Simulation summary

According to r²SCAN with HSE06 band edges, a lithium-for-magnesium substitution in MgNa4TeO6 in No. 5 (remark: further charges may be stable) has an unpaired-electron count n_unp at a net charge of 0 of 1 and an unpaired-electron count n_unp at a net charge of -1 of 0.00.
At the linear response in r²SCAN level, Zn5Ba in No. 191 (spin-orbit: if heavy) shows an EPC constant λ of 0.70.
At the r²SCAN+rVV10 level, UOBr2 in No. 8 shows a per-atom electron population of the occupied U(6d) states of 1.6, a centroid of the occupied U 6d PDOS (E_VBM = 0) of -4.44 eV, a per-atom electron population of the occupied U(5f) states of 2.8, a centroid of the occupied U 5f PDOS (E_VBM = 0) of -1.05 eV, a per-atom electron population of the occupied O(2p) states of 4.6 and a centroid of the occupied O 2p PDOS (E_VBM = 0) of -4.34 eV.
According to PET-OMat-S (machine-learned potential), B2 PtAl in Pm-3m (remark: without LO-TO splitting) has a maximum zone-center phonon frequency (no LO-TO splitting) of 209 cm-1.
At the PBEsol+DMFT level, a (001) film of NiPt (about 8 Å thick) shows a largest long-lived d-shell local moment in the paramagnetic state of 0.450 μB, a largest instantaneous d-electron local moment of 1.068 μB and a m*/m_band of 1.781.
At the HSE06 level, TlCs2SbF6 in No. 146 shows a computed bandgap energy of 4.9 eV.
According to r2SCAN, SnPd4Mn3 in No. 139 has an absorption cross section per unit volume of a small sphere in water from 400 to 700 nm of 14 μm²/μm³ and an absorption cross section per unit volume of a small sphere in water from 700 to 1350 nm of 4.8 μm²/μm³.
According to r2SCAN, Zr3Co in Pnma has an ε″ (interband, 3 eV) of 16 and an ε″ (interband, 5 eV) of 8.7.
According to r²SCAN shifted to the HSE06 gap, Ca2ZrTiGe2O10 in P-1 has a refractive index extrapolated to infinite wavelength of 1.90, a high-frequency dielectric constant ε_∞ of 3.62, a RI at 589 nm of 1.94, an optical birefringence (λ → ∞) of 0.123, a birefringence at 589 nm of 0.139 and a reciprocal dispersive power of 35.
According to N12, ZnPtVLi in No. 216 (remark: without LO-TO splitting) has a maximum zone-center phonon frequency (no LO-TO splitting) of 473 cm-1.
According to HSE06, KMnPO4 in P-1 has a max. abs. magnetic moment per Mn atom (within atomic spheres) of 4.14 μB.
According to r2SCAN, Pt2MgSc in No. 123 has a bulk modulus B_0 of 143 GPa.